Calculated properties

PaY₂Cs₂Se₆ [C2/m], at T = 600 K / r²SCAN+rVV10 / lattice thermal conductivity within one 100 nm grain (a): 0.78 W/(m K) / lattice thermal conductivity within one 100 nm grain (b): 0.79 W/(m K) / lattice thermal conductivity within one 100 nm grain (c): 0.44 W/(m K)